Computed values

* orthorhombic intermetallic YMg2ZnSn2 [Pmc21]: r2SCAN Y-4d N(E_F) per eV per Y atom 0.86, Zn-3d N(E_F) per eV per Zn atom 0.007, Sn-5s N(E_F) per eV per Sn atom 0.024, Sn-5p N(E_F) per eV per Sn atom 0.21